DFT results

When a film of orthorhombic Y<sub>3</sub>Ge<sub>5</sub> (001) on fcc Au (100) is calculated with r²SCAN+rVV10, the work of separation per unit area is 2.57 J/m^2, the shortest distance across the interface is 2.53 Å and the V<sub>CPD</sub> is -0.771 eV. When Ca<sub>3</sub>AlN<sub>3</sub> (space group Cmce, no. 64) is calculated with r2SCAN meta-GGA, the energy above the ground-state hull is 54 meV per atom, the cohesive energy (E<sub>coh</sub>) is 4.61 eV/atom and the crystal density is 3.16 g/cm3. Experimentally, Ca3AlN3 (monoclinic, P21/c) has a density of 2.993 g/cm³ (single crystal, calculated from X-ray cell). When a manganese-on-magnesium substitution in Cu<sub>2</sub>MgSiS<sub>4</sub> (space group I-42m, no. 121) is calculated with r²SCAN with HSE06 band edges, the (0/−) CTL above the VBM is 2.94 eV and the (0/−) CTL below the CBM is 0.04 eV. We ran DFT (PBEsol) on NaAsS2 (space group Cc) and found that its electron effective mass is 0.47 m_0. We ran r2SCAN meta-GGA on BaAgB<sub>9</sub>O<sub>15</sub> (space group R3c, no. 161) (T = 300 K) and found that its median speed of the phonons responsible for heat conduction along the hardest heat-flow direction is 1.6 km s⁻¹. When LiPbWF<sub>8</sub> (space group I-4, no. 82) is calculated with r²SCAN+U, the cell volume per atom is 13.5 Å³/atom. We ran SevenNet-0 (machine-learned potential) on Al2B2AsBi3 (space group C2) (on the lattice of Ga2B2AsBi3) (remark: doubtful: it relaxed to a cell whose proportions differ from the given one's by over 8%) and found that its lowest optical phonon frequency at Γ (imaginary shown as negative) is 38.39 1/cm. We ran HSE06 hybrid DFT on Ti on Si's site in tetragonal SiS2 (space group I-42d) and found that its (0/−) CTL above the VBM is 2.52 eV and its (0/−) CTL below the CBM is 1.68 eV.